r2SCAN+rVV10 predicts that EuZn<sub>2</sub>Sb<sub>2</sub> (P-3m1, no. 164) has an unscreened intraband plasma energy of 1.55 eV, a lowest unscreened intraband plasma energy over electric-field directions of 0.88 eV, a lowest plasmon energy of 13.30 eV, a solar absorptivity of the opaque material of 60 %, a T<sub>vis</sub> of a 10 nm film of 28 % and a hyperbolic bandwidth of 0.00 eV.
r2SCAN predicts that TiNbP (Pnma) has an interband ε<sub>2</sub> at 0.5 eV of 74, an interband ε<sub>2</sub> at 0.75 eV of 56, an interband ε<sub>2</sub> at 1 eV of 46, an interband ε<sub>2</sub> at 1.25 eV of 40, an interband ε<sub>2</sub> at 1.5 eV of 30 and an interband ε<sub>2</sub> at 2 eV of 22.
r2SCAN gives LaMgAl (P-62m, no. 189) an electric field gradient V<sub>zz</sub> at La of 10.0 ×10²¹ V/m², an EFG asymmetry parameter η at the La site of 0.69, a magnitude of C<sub>Q</sub>(La) of 49.8 MHz, a maximum lanthanum nuclear quadrupole resonance (NQR) frequency of 10.1 MHz, an electric field gradient V<sub>zz</sub> at Mg of -0.33 ×10²¹ V/m² and an EFG asymmetry parameter η at the Mg site of 0.40.
r2SCAN gives LaAu<sub>2</sub>Al<sub>4</sub>Si (P4/nmm, no. 129) a n(La 5d) per atom summed over filled states of 2.3, a centroid of the occupied La 5d PDOS (E<sub>F</sub> = 0) of -2.86 eV, a n(La 4f) per atom summed over filled states of 0.2, a centroid of the occupied La 4f PDOS (E<sub>F</sub> = 0) of -1.87 eV, a n(Au 5d) per atom summed over filled states of 9.5 and a centroid of the occupied Au 5d PDOS (E<sub>F</sub> = 0) of -6.33 eV.
r2SCAN gives SrPdIn (P-62m, no. 189) (remark: doubtful) a DOS near E<sub>F</sub> (about ±0.2 eV) of 0.510 states/eV per atom.
r2SCAN gives ZnVAsO6 (P-31c) an average volume per atom of 10 A^3/atom.
HSE06 predicts that BOF (Cm, no. 8) has a calculated lowest direct bandgap of 9.00 eV and a calculated E<sub>g</sub> (with SOC) of 9.00 eV.
PBEsol predicts that BaMgZn<sub>2</sub> (R3m, no. 160) (under uniaxial strain of -2% in the [0001] direction) has a DOS near E<sub>F</sub> (about ±0.2 eV) of 0.746 states/eV per atom, an average electron speed at the Fermi level of 3.802 10⁵ m/s and an applied uniaxial stress (σ > 0 for tension) of -0.821 GPa.